[DFT (r2SCAN)] monoclinic Nd4N2Se3 (C2/c), for T = 300 K: lattice thermal conductivity (a) = 1.9 W/(m K), lattice thermal conductivity (b) = 2.0 W/(m K), lattice thermal conductivity (c) = 2.1 W/(m K)
[DFT (r2SCAN)] orthorhombic Cu2GeS3 (Cmc2_1), for T = 300 K: lattice thermal conductivity (a) = 6.8 W/(m K), lattice thermal conductivity (b) = 6.7 W/(m K), lattice thermal conductivity (c) = 7.0 W/(m K) [experiment: Cu2GeS3 (high-temperature modification, F-43m): thermal conductivity = 1.2 W/(m K) (sample with excess S); Cu2GeS3 (high-temperature, F-43m): thermal conductivity = 1.2 W/(m K) (300 K)]
[DFT (r2SCAN)] tetragonal CaCuF4 (I4/mcm), for T = 300 K: lattice thermal conductivity = 5.1 W/(m K), isotopically pure lattice thermal conductivity = 5.1 W/(m K), lattice thermal conductivity in 100 nm grains = 3.7 W/(m K), lattice thermal diffusivity = 1.8 mm²/s, isochoric heat capacity = 2.85 MJ/(m³ K), heat capacity weighted anharmonic linewidth percent of frequency = 2.8
[DFT (r2SCAN)] tetragonal Ba3Sc2H2O5 (I4/mmm), for T = 300 K: lattice thermal conductivity = 6.3 W/(m K), isotopically pure lattice thermal conductivity = 6.3 W/(m K), lattice thermal conductivity in 100 nm grains = 3.7 W/(m K), lattice thermal diffusivity = 3.2 mm²/s, isochoric heat capacity = 1.99 MJ/(m³ K), heat capacity weighted anharmonic linewidth percent of frequency = 2.3
[r²SCAN+rVV10] monoclinic Sr2GeTe2S2 (P2_1/m), for T = 300 K: lattice thermal conductivity (a) = 0.68 W/(m K), lattice thermal conductivity (b) = 0.59 W/(m K), lattice thermal conductivity (c) = 0.76 W/(m K)
[DFT (r2SCAN)] monoclinic MnV2Se2S2 (C2/m), for T = 300 K: lattice thermal conductivity = 3.9 W/(m K), isotopically pure lattice thermal conductivity = 3.9 W/(m K), lattice thermal conductivity in 100 nm grains = 2.9 W/(m K), lattice thermal diffusivity = 1.9 mm²/s, isochoric heat capacity = 2.06 MJ/(m³ K), heat capacity weighted anharmonic linewidth percent of frequency = 2.2
[r²SCAN+rVV10] LaMg3As3 (R-3), at 600 K: lattice thermal conductivity (a) = 2.1 W/(m K), lattice thermal conductivity (b) = 2.1 W/(m K), lattice thermal conductivity (c) = 2.1 W/(m K)
[DFT (r2SCAN)] double perovskite Ba2InSbO6, for T = 300 K: lattice thermal conductivity = 5.2 W/(m K), isotopically pure lattice thermal conductivity = 5.2 W/(m K), lattice thermal conductivity in 100 nm grains = 4.1 W/(m K), lattice thermal diffusivity = 2.2 mm²/s, isochoric heat capacity = 2.40 MJ/(m³ K), heat capacity weighted anharmonic linewidth percent of frequency = 2.7
[DFT (r2SCAN)] monoclinic Li3Sc(BO3)2 (P2_1/c), for T = 600 K: lattice thermal conductivity (a) = 3.3 W/(m K), lattice thermal conductivity (b) = 2.6 W/(m K), lattice thermal conductivity (c) = 3.0 W/(m K)
[DFT (r2SCAN)] trigonal Ba3HfZr2O9 (P-3m1), for T = 300 K: lattice thermal conductivity = 4.7 W/(m K), isotopically pure lattice thermal conductivity = 4.7 W/(m K), lattice thermal conductivity in 100 nm grains = 3.9 W/(m K), lattice thermal diffusivity = 2.0 mm²/s, isochoric heat capacity = 2.34 MJ/(m³ K), heat capacity weighted anharmonic linewidth percent of frequency = 3.1
[DFT (r2SCAN)] orthorhombic Zn2BeO3 (Imm2), for T = 300 K: lattice thermal conductivity = 23 W/(m K), isotopically pure lattice thermal conductivity = 25 W/(m K), lattice thermal conductivity in 100 nm grains = 13 W/(m K), lattice thermal diffusivity = 7.6 mm²/s, isochoric heat capacity = 3.00 MJ/(m³ K), heat capacity weighted anharmonic linewidth percent of frequency = 1.0
[r²SCAN+U] trigonal MgMnSbO6 (P-31c), for T = 300 K (remark: metallic, and in good metals electrons carry most of the heat; the lattice part leaves out scattering by electrons, so may be too high): lattice thermal conductivity = 5.4 W/(m K), isotopically pure lattice thermal conductivity = 5.4 W/(m K), lattice thermal conductivity in 100 nm grains = 3.8 W/(m K), lattice thermal diffusivity = 1.9 mm²/s, isochoric heat capacity = 2.86 MJ/(m³ K), heat capacity weighted anharmonic linewidth percent of frequency = 2.1
[DFT (r2SCAN)] Zr2Si (I4/mcm), at 600 K (remark: metallic, and in good metals electrons carry most of the heat; by r2SCAN, their part is 36 W/(m K) at 300 K; the lattice part leaves out scattering by electrons, so may be too high): lattice thermal conductivity = 16 W/(m K), isotopically pure lattice thermal conductivity = 17 W/(m K), lattice thermal conductivity in 100 nm grains = 8.9 W/(m K), lattice thermal diffusivity = 7.8 mm²/s, isochoric heat capacity = 2.08 MJ/(m³ K), heat capacity weighted anharmonic linewidth percent of frequency = 1.1
[DFT (r2SCAN)] triclinic PtSi3P2 (P1), for T = 600 K: lattice thermal conductivity (a) = 12 W/(m K), lattice thermal conductivity (b) = 13 W/(m K), lattice thermal conductivity (c) = 12 W/(m K)
[DFT (r2SCAN)] hexagonal Sm3NiAlS7 (P6_3), for T = 300 K: lattice thermal conductivity (a) = 1.4 W/(m K), lattice thermal conductivity (b) = 1.4 W/(m K), lattice thermal conductivity (c) = 2.5 W/(m K)
[DFT (r2SCAN)] tetragonal Mg30CdZnO32 (P4/mmm), for T = 600 K: lattice thermal conductivity = 11 W/(m K), isotopically pure lattice thermal conductivity = 11 W/(m K), lattice thermal conductivity in 100 nm grains = 6.6 W/(m K), lattice thermal diffusivity = 2.6 mm²/s, isochoric heat capacity = 4.06 MJ/(m³ K), heat capacity weighted anharmonic linewidth percent of frequency = 2.5
[DFT (r2SCAN)] monoclinic BaMg3(P2O7)2 (P2_1/c), for T = 300 K: lattice thermal conductivity = 2.9 W/(m K), isotopically pure lattice thermal conductivity = 3.0 W/(m K), lattice thermal conductivity in 100 nm grains = 2.2 W/(m K), lattice thermal diffusivity = 1.3 mm²/s, isochoric heat capacity = 2.25 MJ/(m³ K), heat capacity weighted anharmonic linewidth percent of frequency = 1.7
[DFT (r2SCAN)] sodium electro-sodalite (Na4Al3Si3O12), for T = 300 K: lattice thermal conductivity = 4.1 W/(m K), isotopically pure lattice thermal conductivity = 4.1 W/(m K), lattice thermal conductivity in 100 nm grains = 2.6 W/(m K), lattice thermal diffusivity = 2.3 mm²/s, isochoric heat capacity = 1.78 MJ/(m³ K), heat capacity weighted anharmonic linewidth percent of frequency = 2.5
[DFT (r2SCAN)] rhombohedral Mg3SeO6 (R-3), for T = 300 K: lattice thermal conductivity = 12 W/(m K), isotopically pure lattice thermal conductivity = 12 W/(m K), lattice thermal conductivity in 100 nm grains = 7.7 W/(m K), lattice thermal diffusivity = 4.2 mm²/s, isochoric heat capacity = 2.88 MJ/(m³ K), heat capacity weighted anharmonic linewidth percent of frequency = 1.4
[DFT (r2SCAN)] rhombohedral ordered Mg0.8Hg0.2S (R3m), for T = 300 K: lattice thermal conductivity (a) = 9.0 W/(m K), lattice thermal conductivity (b) = 9.0 W/(m K), lattice thermal conductivity (c) = 1.2 W/(m K)
[r²SCAN+U] monoclinic LiCrW2O8 (C2/c), for T = 600 K: lattice thermal conductivity = 2.8 W/(m K), isotopically pure lattice thermal conductivity = 2.8 W/(m K), lattice thermal conductivity in 100 nm grains = 2.4 W/(m K), lattice thermal diffusivity = 0.80 mm²/s, isochoric heat capacity = 3.51 MJ/(m³ K), heat capacity weighted anharmonic linewidth percent of frequency = 5.9
[DFT (r2SCAN)] rhombohedral K3Cu3P2 (R-3m), for T = 300 K: lattice thermal conductivity (a) = 1.2 W/(m K), lattice thermal conductivity (b) = 1.2 W/(m K), lattice thermal conductivity (c) = 1.1 W/(m K)
[r²SCAN+rVV10] Ba4SnP4 (P42/nmc), at 300 K: lattice thermal conductivity (a) = 1.7 W/(m K), lattice thermal conductivity (b) = 1.7 W/(m K), lattice thermal conductivity (c) = 1.7 W/(m K)
[DFT (r2SCAN)] tetragonal Nb4Co5Bi5 (I-4), for T = 600 K: lattice thermal conductivity (a) = 3.4 W/(m K), lattice thermal conductivity (b) = 3.4 W/(m K), lattice thermal conductivity (c) = 4.0 W/(m K)
[DFT (r2SCAN)] orthorhombic Ca3Cu2O5 (Immm), for T = 600 K: lattice thermal conductivity (a) = 3.5 W/(m K), lattice thermal conductivity (b) = 4.6 W/(m K), lattice thermal conductivity (c) = 3.6 W/(m K)
[DFT (r2SCAN)] tetragonal Ba2CuO2F2 (I4/mmm), for T = 300 K: lattice thermal conductivity (a) = 4.4 W/(m K), lattice thermal conductivity (b) = 4.4 W/(m K), lattice thermal conductivity (c) = 1.8 W/(m K)
[DFT (r2SCAN)] cubic BaY2O4 (Fd-3m), for T = 600 K: lattice thermal conductivity = 4.4 W/(m K), isotopically pure lattice thermal conductivity = 4.4 W/(m K), lattice thermal conductivity in 100 nm grains = 3.3 W/(m K), lattice thermal diffusivity = 1.9 mm²/s, isochoric heat capacity = 2.25 MJ/(m³ K), heat capacity weighted anharmonic linewidth percent of frequency = 4.7
[DFT (r2SCAN)] monoclinic CaBi2O4 (C2/m), for T = 300 K: lattice thermal conductivity = 3.7 W/(m K), isotopically pure lattice thermal conductivity = 3.7 W/(m K), lattice thermal conductivity in 100 nm grains = 2.9 W/(m K), lattice thermal diffusivity = 1.8 mm²/s, isochoric heat capacity = 2.03 MJ/(m³ K), heat capacity weighted anharmonic linewidth percent of frequency = 3.6
[r²SCAN+U] rhombohedral Ba2La2NiTe2O12 (R-3), for T = 300 K: lattice thermal conductivity (a) = 3.0 W/(m K), lattice thermal conductivity (b) = 3.0 W/(m K), lattice thermal conductivity (c) = 2.5 W/(m K)
[r²SCAN+rVV10] orthorhombic SiSe2 (Ibam), for T = 300 K: lattice thermal conductivity = 5.5 W/(m K), isotopically pure lattice thermal conductivity = 5.8 W/(m K), lattice thermal conductivity in 100 nm grains = 4.3 W/(m K), lattice thermal diffusivity = 4.2 mm²/s, isochoric heat capacity = 1.31 MJ/(m³ K), heat capacity weighted anharmonic linewidth percent of frequency = 1.7
[r²SCAN+U] TaVO4 (I41md), at 300 K: lattice thermal conductivity (a) = 12 W/(m K), lattice thermal conductivity (b) = 12 W/(m K), lattice thermal conductivity (c) = 11 W/(m K)
[r²SCAN+rVV10] tetragonal AuAlSe2 (P4_2/m), for T = 300 K: lattice thermal conductivity = 2.3 W/(m K), isotopically pure lattice thermal conductivity = 2.4 W/(m K), lattice thermal conductivity in 100 nm grains = 1.8 W/(m K), lattice thermal diffusivity = 1.7 mm²/s, isochoric heat capacity = 1.40 MJ/(m³ K), heat capacity weighted anharmonic linewidth percent of frequency = 1.7